DFT results

Crystal, Space group, Case, Method, Result
(001) alpha-NaHg surface, -, thickness t = 7.7 Å, r2SCAN+D4, N(E) within ~0.2 eV of E_F 0.337 states/eV per atom
TaCu2Al, P63/mmc, -, HSE, N(E) within ~0.2 eV of E_F 0.181 states/eV per atom
intermetallic FePtGa₂, P4/mmm, in the FeNiGa₂ lattice, GGA-PBEsol, N(E) within ~0.2 eV of E_F 0.387 states/eV per atom; average band velocity magnitude at E_F 3.539 10⁵ m/s; largest local spin magnetic moment μ_spin 0.000 μB
intermetallic TaPt₆Sn, P4/mmm, -, AM05, N(E) within ~0.2 eV of E_F 0.526 states/eV per atom
intermetallic Ag₇Cu, R3̄m, "-3% biaxial strain parallel to (0001), zero out-of-plane strain", GGA-PBEsol, N(E) within ~0.2 eV of E_F 0.252 states/eV per atom; direction-averaged in-plane stress σ_ip (positive for tension) -10.38 GPa
LaCu3P2, C2/m, "(100) surface, 19.8 Å film", GGA-PBEsol, N(E) within ~0.2 eV of E_F 0.349 states/eV per atom
intermetallic In₄Sn, C2/m, "(001) biaxial strain, ε = +0.75%", r²SCAN, N(E) within ~0.2 eV of E_F 0.429 states/eV per atom; ΔE vs. the undeformed cell 0.759 meV per atom; direction-averaged in-plane stress σ_ip (positive for tension) 0.611 GPa
NbMoS₃Se, Pm, -, r2SCAN+D3(BJ), N(E) within ~0.2 eV of E_F 0.523 states/eV per atom